According to DFT-HSE06, In₃AsSe₆ (P1̄, #2) has a calculated VBM–CBM gap of 1.41 eV.

According to DFT-HSE06, (NH₄)₆Rb₃TlMg₉RuF₃₀ (P1, #1) has a calculated VBM–CBM gap of 4.20 eV.

According to r2SCAN+rVV10, Cu₂CdTiS₄ (I4̄2m, #121) has a calculated VBM–CBM gap of 0.90 eV.

At the B1WC level, La₆IrO₁₂ (R3̄, #148) shows a calculated VBM–CBM gap of 1.33 eV.

At the HSE06+D3(BJ) level, C5H5ClIAs (P21/m) (at 1 GPa) shows a calculated VBM–CBM gap of 3.15 eV.

According to DFT (LDA), Co₄Ag₃Al (Cm, #8) has a calculated VBM–CBM gap of 0.00 eV.

According to DFT-HSE06, TaTi₃C₂N₂ (P6̄m2, #187) has a calculated VBM–CBM gap of 0.00 eV.

At the DFT-r2SCAN level, magnesium metasilicate ilmenite (+1.5% strain applied along the [11̄00] axis) shows a calculated VBM–CBM gap of 6.94 eV. In the lab, unstrained MgSiO3 (enstatite, Pbca) shows a band gap of 8.8 eV (300 K, normal-incidence specular reflectance).

At the DFT-r2SCAN level, Ni₆Cu₂Ga (P4₂/mnm, #136) shows a calculated VBM–CBM gap of 0.00 eV.

According to DFT-r2SCAN, FeRhCu₂ (I4̄m2, #119) has a calculated VBM–CBM gap of 0.00 eV.

According to DFT-HSE06, AuGeP (C2, #5) has a calculated VBM–CBM gap of 0.64 eV.

At the DFT-HSE06 level, HgSO4·3H2O (Cc) shows a calculated VBM–CBM gap of 4.46 eV.

At the DFT-HSE06 level, CaNb₄O₁₀ (P1, #1) shows a calculated VBM–CBM gap of 0.98 eV.

At the DFT-PBEsol level, In₂Se₂TeS (Cm, #8) (superlattice period 1 + 1) shows a calculated VBM–CBM gap of 0.00 eV.

At the DFT-HSE06 level, ZrPtPd₂ (Cmcm, #63) shows a calculated VBM–CBM gap of 0.00 eV.

According to HISS, Cd₅Hg₃Se₆Te₂ (R3m, #160) (ε = +1.5% along [11̄00], all other strain components zero) has a calculated VBM–CBM gap of 0.51 eV.